KNa2CrF6 in P21/c
functional: r2SCAN+U
K 3p PDOS per atom integrated over occupied states: 6.0
centre of gravity of the occupied K 3p states with respect to the top of the valence band: -11.59 eV
Cr 3d PDOS per atom integrated over occupied states: 3.9
centre of gravity of the occupied Cr 3d states with respect to the top of the valence band: -1.96 eV
F 2p PDOS per atom integrated over occupied states: 5.7
centre of gravity of the occupied F 2p states with respect to the top of the valence band: -3.44 eV

In2RuLaBa in P4/mmm
functional: r2SCAN meta-GGA
Ru 4d PDOS per atom integrated over occupied states: 7.4
occupied Ru 4d band center relative to the Fermi level: -2.29 eV
In 5s PDOS per atom integrated over occupied states: 1.3
occupied In 5s band center relative to the Fermi level: -5.59 eV
In 5p PDOS per atom integrated over occupied states: 2.3
occupied In 5p band center relative to the Fermi level: -1.85 eV

Au6InGa in P4/mmm
functional: r2SCAN meta-GGA
Ga 4s PDOS per atom integrated over occupied states: 1.5
occupied Ga 4s band center relative to the Fermi level: -6.48 eV
Ga 4p PDOS per atom integrated over occupied states: 2.4
occupied Ga 4p band center relative to the Fermi level: -4.26 eV

Co5Ti3B2 in P4/mbm
functional: r2SCAN meta-GGA
Ti 3d PDOS per atom integrated over occupied states: 2.9
occupied Ti 3d band center relative to the Fermi level: -2.50 eV
Co 3d PDOS per atom integrated over occupied states: 7.8
occupied Co 3d band center relative to the Fermi level: -2.62 eV
B 2p PDOS per atom integrated over occupied states: 2.8
occupied B 2p band center relative to the Fermi level: -4.55 eV

Y2Pd3 in Immm
functional: r2SCAN meta-GGA
Y 4d PDOS per atom integrated over occupied states: 1.9
occupied Y 4d band center relative to the Fermi level: -2.50 eV
Pd 4d PDOS per atom integrated over occupied states: 9.3
occupied Pd 4d band center relative to the Fermi level: -3.19 eV

CoMoAs in Pnma
functional: r2SCAN meta-GGA
As 4p PDOS per atom integrated over occupied states: 3.6
occupied As 4p band center relative to the Fermi level: -5.67 eV

La2Ta3Si4 in P21/c
functional: r2SCAN meta-GGA
La 5d PDOS per atom integrated over occupied states: 2.5
occupied La 5d band center relative to the Fermi level: -2.60 eV
La 4f PDOS per atom integrated over occupied states: 0.2
occupied La 4f band center relative to the Fermi level: -1.83 eV
Ta 5d PDOS per atom integrated over occupied states: 4.1
occupied Ta 5d band center relative to the Fermi level: -2.13 eV

Ba2GaSbO6 in Fm-3m
functional: r2SCAN meta-GGA
Ba 5p PDOS per atom integrated over occupied states: 5.9
centre of gravity of the occupied Ba 5p states with respect to the top of the valence band: -9.94 eV
Ga 4s PDOS per atom integrated over occupied states: 0.5
centre of gravity of the occupied Ga 4s states with respect to the top of the valence band: -6.34 eV
Ga 4p PDOS per atom integrated over occupied states: 0.8
centre of gravity of the occupied Ga 4p states with respect to the top of the valence band: -4.17 eV

Pu3UP4 in Pm-3m
functional: r2SCAN meta-GGA
U 6d PDOS per atom integrated over occupied states: 2.6
U 5f PDOS per atom integrated over occupied states: 2.8
occupied U 5f band center relative to the Fermi level: -0.62 eV
Pu 6d PDOS per atom integrated over occupied states: 2.4
Pu 5f PDOS per atom integrated over occupied states: 5.2
occupied Pu 5f band center relative to the Fermi level: -1.16 eV

LaHf2Zn9 in R-3m
functional: r2SCAN meta-GGA
Zn 3d PDOS per atom integrated over occupied states: 9.9
occupied Zn 3d band center relative to the Fermi level: -7.50 eV

BiSn4Mg8 in Pm-3m
functional: r2SCAN meta-GGA
Sn 5s PDOS per atom integrated over occupied states: 1.7
occupied Sn 5s band center relative to the Fermi level: -7.91 eV
Sn 5p PDOS per atom integrated over occupied states: 4.2
occupied Sn 5p band center relative to the Fermi level: -2.84 eV
Bi 6s PDOS per atom integrated over occupied states: 1.9
occupied Bi 6s band center relative to the Fermi level: -11.38 eV

CmMnSbO in P4/nmm
functional: r2SCAN meta-GGA
Sb 5s PDOS per atom integrated over occupied states: 1.6
centre of gravity of the occupied Sb 5s states with respect to the top of the valence band: -9.57 eV
Sb 5p PDOS per atom integrated over occupied states: 4.1
centre of gravity of the occupied Sb 5p states with respect to the top of the valence band: -2.61 eV
O 2p PDOS per atom integrated over occupied states: 4.8
centre of gravity of the occupied O 2p states with respect to the top of the valence band: -4.63 eV